Calculated properties

1. YRh2Sn4 in Pnma, orthorhombic: r²SCAN yttrium 4d density of states at the Fermi energy per eV per yttrium atom 0.37, rhodium 4d density of states at the Fermi energy per eV per rhodium atom 0.27, tin 5s density of states at the Fermi energy per eV per tin atom 0.052, tin 5p density of states at the Fermi energy per eV per tin atom 0.17
2. Ni5Rh2Zn in Fmmm, orthorhombic: r²SCAN nickel 3d density of states at the Fermi energy per eV per nickel atom 0.66, rhodium 4d density of states at the Fermi energy per eV per rhodium atom 0.80, zinc 3d density of states at the Fermi energy per eV per zinc atom 0.012
3. Sr5Ca in Pmmn: r²SCAN strontium 4d density of states at the Fermi energy per eV per strontium atom 0.69, calcium 3d density of states at the Fermi energy per eV per calcium atom 0.43
4. AgRuSbO6 in C2/c, monoclinic: r²SCAN silver 4d density of states at the Fermi energy per eV per silver atom 0.054, ruthenium 4d density of states at the Fermi energy per eV per ruthenium atom 0.041, antimony 5s density of states at the Fermi energy per eV per antimony atom 0.001, antimony 5p density of states at the Fermi energy per eV per antimony atom 0.002, oxygen 2p density of states at the Fermi energy per eV per oxygen atom 0.020
5. Ru2PdZn9 in P4/mmm, tetragonal: r²SCAN ruthenium 4d density of states at the Fermi energy per eV per ruthenium atom 1.19, palladium 4d density of states at the Fermi energy per eV per palladium atom 0.35, zinc 3d density of states at the Fermi energy per eV per zinc atom 0.015
6. V6Mo5Co in Immm, orthorhombic: r²SCAN vanadium 3d density of states at the Fermi energy per eV per vanadium atom 0.53, molybdenum 4d density of states at the Fermi energy per eV per molybdenum atom 0.45, cobalt 3d density of states at the Fermi energy per eV per cobalt atom 0.66
7. BaRh3Zn2 in P6/mmm: r²SCAN barium 5d density of states at the Fermi energy per eV per barium atom 0.092, rhodium 4d density of states at the Fermi energy per eV per rhodium atom 1.26, zinc 3d density of states at the Fermi energy per eV per zinc atom 0.038
8. AgSe3 in I4/mmm, tetragonal: r²SCAN silver 4d density of states at the Fermi energy per eV per silver atom 0.068, selenium 4p density of states at the Fermi energy per eV per selenium atom 0.26
9. MgHfCoIr in F-43m, cubic: r²SCAN hafnium 5d density of states at the Fermi energy per eV per hafnium atom 0.45, cobalt 3d density of states at the Fermi energy per eV per cobalt atom 0.28, iridium 5d density of states at the Fermi energy per eV per iridium atom 0.20
10. CaAg2AlS4 in I-42m, tetragonal: r²SCAN silver 4d density of states at the Fermi energy per eV per silver atom 0.40, calcium 3d density of states at the Fermi energy per eV per calcium atom 0.038, aluminum 3p density of states at the Fermi energy per eV per aluminum atom 0.042, sulfur 3p density of states at the Fermi energy per eV per sulfur atom 0.51
11. Mg2Rh4GaSn in P4/mmm, tetragonal: r²SCAN rhodium 4d density of states at the Fermi energy per eV per rhodium atom 0.26, gallium 4s density of states at the Fermi energy per eV per gallium atom 0.027, gallium 4p density of states at the Fermi energy per eV per gallium atom 0.12, tin 5s density of states at the Fermi energy per eV per tin atom 0.028, tin 5p density of states at the Fermi energy per eV per tin atom 0.14
12. Mg4Cu3Ag in P4/mmm, tetragonal: r²SCAN copper 3d density of states at the Fermi energy per eV per copper atom 0.054, silver 4d density of states at the Fermi energy per eV per silver atom 0.027
13. Sr3ZnGe2 in Pnma, orthorhombic: r²SCAN strontium 4d density of states at the Fermi energy per eV per strontium atom 0.35, zinc 3d density of states at the Fermi energy per eV per zinc atom 0.006, germanium 4s density of states at the Fermi energy per eV per germanium atom 0.007, germanium 4p density of states at the Fermi energy per eV per germanium atom 0.25
14. Mn7Ti(PO4)12 in P1, triclinic: r2SCAN+U manganese 3d density of states at the Fermi energy per eV per manganese atom 0.085, titanium 3d density of states at the Fermi energy per eV per titanium atom 0.024, phosphorus 3p density of states at the Fermi energy per eV per phosphorus atom 0.003, oxygen 2p density of states at the Fermi energy per eV per oxygen atom 0.36
15. Yb2PtGe6 in Amm2: r²SCAN ytterbium 5d density of states at the Fermi energy per eV per ytterbium atom 0.36, ytterbium 4f density of states at the Fermi energy per eV per ytterbium atom 1.29, platinum 5d density of states at the Fermi energy per eV per platinum atom 0.25, germanium 4s density of states at the Fermi energy per eV per germanium atom 0.027, germanium 4p density of states at the Fermi energy per eV per germanium atom 0.29
16. Sc3AuSi3 in Pnma, orthorhombic: r²SCAN scandium 3d density of states at the Fermi energy per eV per scandium atom 0.51, gold 5d density of states at the Fermi energy per eV per gold atom 0.050, silicon 3p density of states at the Fermi energy per eV per silicon atom 0.085